First-principles data

- TiSi₂ (001) [Fddd] on top of tetragonal PbTiO₃ (100): r2SCAN+rVV10 shortest distance across 1.73 Å, interface dipole -0.21 eV
- AlGaAs₂ (001) [zincblende (100)] on top of ZnSnAs₂ (100), fit 4: r2SCAN+rVV10 shortest distance across 2.42 Å
- LuPd (110) on top of Bi₂MgO₆ (110): r2SCAN+rVV10 shortest distance across 2.04 Å, interface dipole -3.20 eV
- Pnma SrCaSn(001) on Fd-3m C(111): r2SCAN+rVV10 shortest distance across 2.26 Å
- Pt (111) on top of La₂SiO₅ (101̄): r2SCAN+rVV10 shortest distance across 2.08 Å, interface dipole 1.72 eV
- Sr₂In₂O₅ (100) on top of GaAs (110): r2SCAN+rVV10 shortest distance across 1.80 Å
- AlB₂ (101̄2) on top of Ti₃Se₄ (101̄0): r2SCAN+rVV10 shortest distance across 2.11 Å
- Fm-3m Ag(111) on Cmce BaSiN2(010): r2SCAN+rVV10 shortest distance across 3.33 Å, interface dipole 2.71 eV
- P6/mmm LaCu2(10-10) on P-4m2 AlInAs2(100) [zincblende (110)]: r2SCAN+rVV10 shortest distance across 2.39 Å, interface dipole -0.58 eV
- Nb₃Pt (111) on top of CaMg₂As₂ (0001): r2SCAN+rVV10 shortest distance across 2.70 Å, interface dipole 0.91 eV
- PtSi (011) on top of CdP₂ (100): r2SCAN+rVV10 shortest distance across 2.28 Å, interface dipole 1.10 eV
- GaAs (100) on top of ZnSiAs₂ (100), fit 3: r2SCAN+rVV10 shortest distance across 2.39 Å, interface dipole 0.13 eV
- Fm-3m NbN(100) on Amm2 BaTiO3(100): r2SCAN+rVV10 shortest distance across 2.06 Å, interface dipole -1.16 eV
- MoP (0001) on top of 6H SiC (0001)B: r2SCAN+rVV10 shortest distance across 2.31 Å, interface dipole -0.79 eV
- I-42d ZnSnAs2(100) on P-4m2 InGaP2(001) [zincblende (100)], fit 4: r2SCAN+rVV10 shortest distance across 2.32 Å
- FeCo (110) on top of cubic C (110): r2SCAN+rVV10 shortest distance across 2.07 Å